Gd₃YO₆ in R3̄; HSE06, on the structure from r2SCAN; electronic permittivity in HSE06 3.68